K₃CaHAs₂O₈ [C2/m]; r2SCAN meta-GGA; magnitude of e²qQ/h at the H site: 0.022 MHz; highest H NQR frequency: 0.021 MHz; V_zz at the As nucleus: 3.49 ×10²¹ V/m²; asymmetry parameter of the electric field gradient at As: 0.52; magnitude of e²qQ/h at the As site: 26.2 MHz; highest As NQR frequency: 13.7 MHz
Zr3Nb2Ga3 [P63/mcm]; r2SCAN meta-GGA; magnitude of e²qQ/h at the Nb site: 17.4 MHz; highest Nb NQR frequency: 2.90 MHz; V_zz at the Ga nucleus: 4.72 ×10²¹ V/m²; asymmetry parameter of the electric field gradient at Ga: 0.49; magnitude of e²qQ/h at the Ga site: 19.5 MHz; highest Ga NQR frequency: 10.1 MHz
sodium hexafluorobismuthate [R-3]; r2SCAN meta-GGA; magnitude of e²qQ/h at the Bi site: 28.7 MHz; highest Bi NQR frequency: 4.79 MHz; V_zz at the F nucleus: 17.7 ×10²¹ V/m²; asymmetry parameter of the electric field gradient at F: 0.04
Ba2VO4Cl [Pbcm]; r2SCAN meta-GGA; magnitude of e²qQ/h at the Cl site: 3.55 MHz; highest Cl NQR frequency: 1.84 MHz
strontium hafnium sulfide [R-3]; r²SCAN+rVV10; magnitude of e²qQ/h at the Hf site: 615 MHz; highest Hf NQR frequency: 132 MHz; V_zz at the S nucleus: 0.71 ×10²¹ V/m²; asymmetry parameter of the electric field gradient at S: 0.51; magnitude of e²qQ/h at the S site: 1.20 MHz; highest S NQR frequency: 0.625 MHz
Ag₃RuCl₂F₆ [C2/m]; r2SCAN meta-GGA; magnitude of e²qQ/h at the Cl site: 17.0 MHz; highest Cl NQR frequency: 9.54 MHz
MgTiIn [Pmmn]; r2SCAN meta-GGA; magnitude of e²qQ/h at the Ti site: 14.2 MHz; highest Ti NQR frequency: 2.80 MHz; V_zz at the In nucleus: 4.68 ×10²¹ V/m²; asymmetry parameter of the electric field gradient at In: 0.24; magnitude of e²qQ/h at the In site: 87.3 MHz; highest In NQR frequency: 14.5 MHz
Mg₄MnTe₅ [I-4]; r²SCAN+rVV10; magnitude of e²qQ/h at the Mn site: 0.334 MHz; highest Mn NQR frequency: 0.100 MHz